Compound & Space group & Method & Highest vibration at Γ, without the longitudinal shift [cm⁻¹] & Strongest Raman line between 120 and 400 cm⁻¹ [cm⁻¹] & Scattering efficiency of the strongest Raman line between 120 and 400 cm⁻¹ [10⁻⁹ per cm and steradian] & Scattering efficiency of all the Raman lines between 120 and 400 cm⁻¹, longitudinal ones aside [10⁻⁹ per cm and steradian] & Share of the strongest Raman line between 120 and 400 cm⁻¹ in the spectrum's area [%] \\
\hline
SbOBr & Pnma, no. 62 & r2SCAN+rVV10 & 590 & 187 & 2013.4 & 2713.3 & 44 \\
RaMg(CO3)2 & R-3m & r²SCAN & 1449 & 262 & 12.8 & 16.1 & 9 \\